Simulation summary

Compound; Space group; Method; Result
Co6NbSn3Zr2; No. 71; HSE06 hybrid DFT; unit cell volume (Z = 2) 365.5 Å³
Ag2ErIn; No. 225; DFT (PBEsol); cell volume V (Z = 4) 327.5 Å³
AgCo4Pd3; No. 166; DFT (PBEsol); "unit cell volume (hexagonal axes) 310.6 Å³; number of atoms in the cell 24"
gray As; R-3m; DFT-LDA; "unit cell volume (hexagonal axes) 123.2 Å³; number of atoms in the cell 6"
Ba22O39Rb2Si8; No. 83; r2SCAN meta-GGA; "unit cell volume 1213 Å³; number of formula units Z 1"
Cs4KCuO2Se; P4/mmm; SCAN+rVV10; "unit cell volume 304.8 Å³; number of atoms in the cell 9; volume per atom 33.86 Å³"
NbSi4V4; No. 87; r2SCAN+SOC; "cell volume V 254.1 Å³; number of formula units Z 2"
HfO8Sr6; No. 225; HSE06 hybrid DFT; "volume of the conventional unit cell 1037 Å³; number of formula units Z 4"
Hg3S3Se; No. 2; r2SCAN+rVV10; volume of the unit cell (14 atoms) 351.1 Å³
β-sodium disulphide; No. 194; OFR2; "cell volume (8 atoms) 170.8 Å³; volume per atom 21.35 Å³"
alpha-stannous sulfide; No. 62; PET-OMat-S (machine-learned potential); "unit cell volume 205.5 Å³; number of atoms in the cell 8"
Ag3Au; No. 187; PET-OMat-S (machine-learned potential); "cell volume V (Z = 1) 71.43 Å³; volume per atom 17.86 Å³"
TiNi2B2; I4/mmm; r2SCAN meta-GGA; "volume of the conventional unit cell 93.70 Å³; number of atoms in the cell 10"
S4V5; No. 87; r2SCAN meta-GGA; "unit cell volume (Z = 2) 266.8 Å³; volume per atom 14.82 Å³"
Nb4Se10W; No. 160; rVV10; volume of the unit cell (hexagonal axes, Z = 3) 1010 Å³
CaO8P2Si; No. 15; PET-OMat-S (machine-learned potential); "unit cell volume (Z = 4) 550.0 Å³; volume per atom 11.46 Å³"